{"compound": "La2(SeO4)3", "space_group": "C2/c", "method": "r²SCAN", "electron m* (∥ c) [m₀]": 1.3, "electron mass parallel to the b-axis [m₀]": 1.3, "electron effective mass perpendicular to the bc plane [m₀]": 3.9}